Task: estimate the r2SCAN result for Na4HoSc3Se8 (space group R-3m).
Answer: energy above hull (E_hull) 6 meV per atom and density 4.51 g cm⁻³